Ba4 In1 Pt1 (space group #11) was studied in r²SCAN, where its D(E_F) equals 0.88 per eV per atom.